Computed values

| Crystal | Symmetry | Theory | Remark | Highest zone-center phonon frequency with LO-TO splitting [cm^-1] |
|---|---|---|---|---|
| matlockite-type BiOCl | - | PBE+D3 | - | 516 |
| Ti₃GeC₂ | P6₃/mmc | BLYP | the same as without the splitting, since it is a metal in BLYP | 628 |
| Cs₂HfF₆ | P3̄m1 | DFT-LDA | - | 591 |
| 211 MAX phase Ta₂AlC | - | optB88-vdW | the same as without the splitting, since it is a metal in optB88-vdW | 652 |